Calculated properties

compound; space group; case; theory; result; experiment
ZrZn4; Fm-3m; -; DFT (r2SCAN); "energy above hull 0.0 meV/atom; cohesive energy 2.60 eV/atom; states at Fermi level 0.23 per eV per atom; unenhanced Sommerfeld coefficient 2.75 mJ/(mol K²); density 7.54 g/cm³"; -
rhombohedral Mn4CrSe8; R-3m, rhombohedral; -; DFT (r2SCAN); "energy above hull 34 meV/atom; cohesive energy 3.56 eV/atom; states at Fermi level 0.30 per eV per atom; unenhanced Sommerfeld coefficient 9.1 mJ/(mol K²); density 5.38 g/cm³"; -
alpha-manganese arsenide (MnAs); P63/mmc, hexagonal; -; r²SCAN, harmonic; "ratio of the lowest phonon gap's upper edge to its lower (1 if there is no gap) by r2SCAN 1; zero-point energy by r2SCAN 30.2 meV per atom; vibrational entropy at 298 K by r2SCAN 66.8 J/(mol K)"; standard entropy 77.1 J/(mol K) (298.15 K)
monoclinic RbCuPuTeSe2; P21/m, monoclinic; -; r²SCAN+rVV10; "energy above hull 9 meV/atom; cohesive energy 3.99 eV/atom; states at Fermi level 0.44 per eV per atom; unenhanced Sommerfeld coefficient 6.30 mJ/(mol K²); density 6.22 g/cm³; formation energy with spin-orbit coupling -1.232 eV/atom"; -
monoclinic Ba2Zn3Si4; C2/m, monoclinic; -; DFT (r2SCAN); "energy above hull 36 meV/atom; cohesive energy 3.35 eV/atom; states at Fermi level 0.11 per eV per atom; unenhanced Sommerfeld coefficient 2.43 mJ/(mol K²); density 5.00 g/cm³"; -
monoclinic Sr2AgAu6Si; C2/m, monoclinic; -; DFT (r2SCAN); "energy above hull 103 meV/atom; cohesive energy 3.62 eV/atom; states at Fermi level 0.36 per eV per atom; unenhanced Sommerfeld coefficient 8.5 mJ/(mol K²); density 10.66 g/cm³; formation energy with spin-orbit coupling -0.460 eV/atom"; -
TiNbV; P4/nmm; -; DFT (r2SCAN); "energy above hull 68 meV/atom; cohesive energy 5.23 eV/atom; states at Fermi level 1.01 per eV per atom; unenhanced Sommerfeld coefficient 7.14 mJ/(mol K²); density 6.39 g/cm³"; -
tetragonal Mg2ZrAg3; P4/mmm, tetragonal; -; DFT (r2SCAN); "energy above hull 39 meV/atom; cohesive energy 3.10 eV/atom; states at Fermi level 0.44 per eV per atom; unenhanced Sommerfeld coefficient 6.24 mJ/(mol K²); density 6.86 g/cm³"; -
orthorhombic CuAuSn2Se4; Fmm2, orthorhombic; -; r²SCAN+rVV10; "energy above hull 136 meV/atom; cohesive energy 3.43 eV/atom; states at Fermi level 0.47 per eV per atom; unenhanced Sommerfeld coefficient 8.88 mJ/(mol K²); density 6.90 g/cm³; formation energy with spin-orbit coupling -0.212 eV/atom"; -
tetragonal TiZn2Ge; P4/mmm, tetragonal; -; DFT (r2SCAN); "energy above hull 25 meV/atom; cohesive energy 3.18 eV/atom; states at Fermi level 0.28 per eV per atom; unenhanced Sommerfeld coefficient 2.60 mJ/(mol K²); density 7.10 g/cm³"; -
trigonal V2W7; P-3m1, trigonal; -; DFT (r2SCAN); "energy above hull 0.0 meV/atom; cohesive energy 7.32 eV/atom; states at Fermi level 0.38 per eV per atom; unenhanced Sommerfeld coefficient 8.10 mJ/(mol K²); density 16.74 g/cm³; formation energy with spin-orbit coupling -0.076 eV/atom"; -
V6N2O; P-31m; -; PBEsol+DMFT; electronic heat capacity coefficient γ 21.186 mJ/(mol K²); -
tetragonal Ti4TaC5; I4/m, tetragonal; -; DFT (r2SCAN); "vibrational entropy (50 K) 3 J/(mol K); vibrational entropy (100 K) 22 J/(mol K); vibrational entropy (200 K) 80 J/(mol K); vibrational entropy (298 K) 140 J/(mol K); vibrational entropy (600 K) 281 J/(mol K); vibrational entropy (1000 K) 401 J/(mol K)"; -
hexagonal SrLaPt8B2; P6/mmm, hexagonal; -; DFT (r2SCAN); "energy above hull 42 meV/atom; cohesive energy 6.08 eV/atom; states at Fermi level 0.31 per eV per atom; unenhanced Sommerfeld coefficient 8.9 mJ/(mol K²); density 14.91 g/cm³; formation energy with spin-orbit coupling -0.748 eV/atom"; -
hexagonal Ni5Ir; P-62m, hexagonal; -; DFT (r2SCAN); "vibrational entropy (50 K) 10.8 J/(mol K); vibrational entropy (100 K) 49.2 J/(mol K); vibrational entropy (200 K) 124.2 J/(mol K); vibrational entropy (298 K) 178.2 J/(mol K); vibrational entropy (600 K) 278.4 J/(mol K); vibrational entropy (1000 K) 354.0 J/(mol K)"; -
D019 MoIr3; -; ε_[1-100] = -1.5%, uniaxial; PBEsol+DMFT; electronic heat capacity coefficient γ 7.136 mJ/(mol K²); -